DFT results

Crystal & Space group & Method & Cell volume [Å³] & Number of formula units Z & Volume per atom [Å³] \\
\hline
Ru$_2$Ni$_2$Cu$_2$AlGa & #99 & PBEsol & 96.65 & 1 & 12.08 \\